{"formula": "HfNi2Si2", "sg": "I4/mmm", "xc": "PBEsol+DMFT", "γel [mJ/(mol K²)]": 5.745}
{"formula": "Fe2Ir5Ni2", "sg": "C2/m", "xc": "PBEsol+DMFT", "remark": "not the ground state", "γel [mJ/(mol K²)]": 96.39}
{"formula": "CrRu2In", "sg": "R-3m", "xc": "PBEsol+DMFT", "remark": "not the ground state", "γel [mJ/(mol K²)]": 32.168}
{"formula": "lithium ruthenate (Li2RuO3)", "sg": "C2/c", "case": "C2 ordered phase, 56% dissimilar pairs", "xc": "PBEsol+DMFT", "γel [mJ/(mol K²)]": 27.780}
{"formula": "Ru3Te4", "sg": "R-3m", "xc": "PBEsol+DMFT", "γel [mJ/(mol K²)]": 14.455}
{"formula": "Ni3AuN", "sg": "Pm-3m", "xc": "PBEsol+DMFT", "γel [mJ/(mol K²)]": 34.975}
{"formula": "corundum-type vanadium sesquioxide (V2O3)", "xc": "PBEsol+DMFT", "γel [mJ/(mol K²)]": 79.20}
{"formula": "Zr3Nb3SiAs2", "sg": "P-62m", "xc": "PBEsol+DMFT", "γel [mJ/(mol K²)]": 31.860}